Calculated properties

V3CAs (space group #63), compare: mixture by LDA against the same mixture relaxed again => LDA decomposition energy (compound minus competing-phase mixture) -18 meV atom⁻¹